Q: What does r2SCAN+rVV10 give for tetragonal GeO₂ (110) with an orthorhombic Zn₂SnO₄ (001) [spinel (100)] overlayer?
A: The shortest film–substrate distance is 1.81 angstrom.

Task: estimate the r2SCAN+rVV10 result for monoclinic TiS₃ (001) with a tetragonal NiSi₃P₄ (100) overlayer.
Answer: shortest film–substrate distance 3.06 angstrom and interface dipole Δ 0.12 eV

Q: What does r2SCAN+rVV10 give for monoclinic BiVO₄ (010) with a trigonal SiO₂ (10-10) overlayer?
A: The shortest film–substrate distance is 1.64 angstrom.

Task: estimate the r2SCAN+rVV10 result for tetragonal ZnF₂ (110) with a cubic NdCd (110) overlayer.
Answer: shortest film–substrate distance 2.36 angstrom and interface dipole Δ -1.79 eV

Q: What does r2SCAN+rVV10 give for cubic Y₃Al₅O₁₂ (110) with a tetragonal TiAlN₂ (001) [rock salt (100)] overlayer?
A: The shortest film–substrate distance is 1.78 angstrom.

Q: What does r2SCAN+rVV10 give for orthorhombic CaCl₂ (010) with a cubic Pb (111) overlayer, coincidence cell 3?
A: The shortest film–substrate distance is 3.43 angstrom and the interface dipole Δ is -0.705 eV.

Q: What does r2SCAN+rVV10 give for tetragonal Pt₂Si (101) with a tetragonal NbP (001) overlayer?
A: The shortest film–substrate distance is 2.71 angstrom.

Q: What does r2SCAN+rVV10 give for Fd-3m YPt2(110) on Cmcm InBr(010)?
A: The shortest film–substrate distance is 2.68 angstrom and the interface dipole Δ is -0.59 eV.

Task: estimate the r2SCAN+rVV10 result for cubic InAs (100) with a tetragonal Sr₂ZnN₂ (001) overlayer.
Answer: shortest film–substrate distance 1.82 angstrom and interface dipole Δ -3.38 eV

Task: estimate the r2SCAN+rVV10 result for Fd-3m ZrW2(110) on F-43m SiC(110).
Answer: shortest film–substrate distance 2.06 angstrom and interface dipole Δ -0.55 eV

Q: What does r2SCAN+rVV10 give for I4/mcm Mo2B(101) on Pnma YFeO3(001)?
A: The shortest film–substrate distance is 1.99 angstrom and the interface dipole Δ is 0.34 eV.

Task: estimate the r2SCAN+rVV10 result for Pnma NiSi(111) on I4/mmm Bi2O2Se(101), fit 2.
Answer: shortest film–substrate distance 1.99 angstrom and interface dipole Δ 1.11 eV

Task: estimate the r2SCAN+rVV10 result for orthorhombic Cu₂HgSiS₄ (010) with a tetragonal Ta₂Ni (101) overlayer.
Answer: shortest film–substrate distance 2.20 angstrom and interface dipole Δ -0.82 eV

Q: What does r2SCAN+rVV10 give for cubic NbRuSb (110) with a hexagonal Lu (10-11) overlayer?
A: The shortest film–substrate distance is 2.73 angstrom and the interface dipole Δ is -0.52 eV.

Q: What does r2SCAN+rVV10 give for tetragonal HgCdTe₂ (100) [zincblende (110)] with an orthorhombic TiGe₂ (111) overlayer?
A: The shortest film–substrate distance is 2.54 angstrom and the interface dipole Δ is -0.16 eV.

Task: estimate the r2SCAN+rVV10 result for cubic CoSb₃ (110) with a cubic C (100) overlayer.
Answer: shortest film–substrate distance 1.82 angstrom

Q: What does r2SCAN+rVV10 give for orthorhombic BiF₃ (100) with a rhombohedral Bi (01-12) overlayer?
A: The shortest film–substrate distance is 2.95 angstrom and the interface dipole Δ is -0.115 eV.

Q: What does r2SCAN+rVV10 give for GaSe (0001) (P-6m2) with a cubic Pd (111) overlayer, coincidence cell 2?
A: The shortest film–substrate distance is 2.40 angstrom and the interface dipole Δ is 0.664 eV.

Task: estimate the r2SCAN+rVV10 result for Fm-3m Au(111) on I-42d CuAlS2(101).
Answer: shortest film–substrate distance 2.43 angstrom and interface dipole Δ 0.191 eV

Q: What does r2SCAN+rVV10 give for tetragonal KGa₃ (112) with a W (100) (Im-3m) overlayer?
A: The shortest film–substrate distance is 2.58 angstrom and the interface dipole Δ is 0.82 eV.

Q: What does r2SCAN+rVV10 give for monoclinic As₂Se₃ (010) with a tetragonal In (101) overlayer?
A: The shortest film–substrate distance is 3.04 angstrom and the interface dipole Δ is -0.430 eV.

Task: estimate the r2SCAN+rVV10 result for cubic PbSe (100) with a tetragonal Y₂BiO₂ (001) overlayer.
Answer: shortest film–substrate distance 2.79 angstrom

Q: What does r2SCAN+rVV10 give for orthorhombic Ag₂BaSnSe₄ (010) with a hexagonal PdTe (0001) overlayer?
A: The shortest film–substrate distance is 2.45 angstrom and the interface dipole Δ is -0.250 eV.

Q: What does r2SCAN+rVV10 give for cubic Ge (100) with an orthorhombic PtGe (001) overlayer?
A: The shortest film–substrate distance is 2.40 angstrom and the interface dipole Δ is 0.16 eV.